crystal & space group & case & method & remark & surface formation energy [J/m2] & experiment \\
\hline
(112) GaAuMg surface & Pnma & - & r2SCAN & - & 0.90 & - \\
(111) Sc2MnO4 surface & Fd-3m & outermost layer a half layer of Sc, subsurface Mn & r2SCAN+U & - & 1.67 & - \\
(100) In4PAs3 surface & Pmn21 & 6.4 Å slab & PET-MAD-S 1.6 (machine-learned potential) & - & 0.66 & - \\
reidite (ZrSiO4) & I41/a & (001) facet, outermost layer 2 O, subsurface ZrSi & r2SCAN & - & 1.15 & - \\
MgCd2Te3 & Imm2 & (132) surface & r2SCAN & - & 0.31 & - \\
(110) AgYLaMg surface & P4mm & 10.6 Å slab & HSE06 & doubtful: it includes the strain energy of another functional's geometry & 0.91 & - \\
(331) AlCuCaLi surface & F-43m & - & PBEsol & - & 0.75 & - \\
LiCr4Se5 & I4/m & (001) surface & r2SCAN+rVV10 & - & 0.56 & - \\
MgFe2O4 & Fd-3m & (110) surface & r2SCAN+U & - & 1.62 & - \\
(010) Fe2O3 surface & Pbcn & - & r2SCAN & - & 1.08 & Fe2O3 (R-3c): mean surface energy 1.35 J/m² (300 K) \\
(110) HgTeO2F2 surface & Cmcm & - & r2SCAN & - & 0.26 & - \\
(0001) Sn5Te6 surface & R-3m & outermost layer Te, subsurface Sn & r2SCAN+rVV10 & - & 0.17 & - \\
(010) Nb7P4 surface & C2/m & outermost layer Nb7P4, subsurface Nb7P4 & r2SCAN & - & 2.37 & - \\
ZnMoO4 & P2/c & (110) surface, 10.8 Å film & revTPSS & doubtful: it includes the strain energy of another functional's geometry & 0.53 & - \\
(31-1) MoMg3N4 surface & C2/m & - & r2SCAN & - & 0.64 & - \\
Zn2GeSe4 & I-42m & (100) surface & r2SCAN+rVV10 & - & 0.52 & - \\
(010) SrP2 surface & P21/c & - & r2SCAN & may be polar & 0.83 & - \\
(001) Pt3RuSc4 surface & P4/mmm & outermost layer a half layer of Pt, subsurface Sc, Pt, Sc and Ru & r2SCAN & - & 1.79 & - \\
LiCl & P63mc & (11-20) surface & r2SCAN+rVV10 & - & 0.33 & - \\
(221) AuCu3-type Pt3Nd surface & - & - & r2SCAN & - & 1.34 & - \\
Fe3Co4Ga & R-3m & (01-15) surface & r2SCAN & - & 2.63 & - \\
(11-20) GaZr2N surface & R3m & 9.7 Å slab & r2SCAN & - & 1.81 & - \\
Bi5Fe2O12 & C2/m & (11-1) surface & r2SCAN & - & 0.29 & - \\
(111) Pt2Zr4C surface & Fd-3m & - & r2SCAN & - & 1.92 & - \\